hexagonal La2Cr3Si in P6_3/mmc by MACE-MPA-0 (machine-learned potential) -> unit cell volume (Z = 2) 231.2 Å³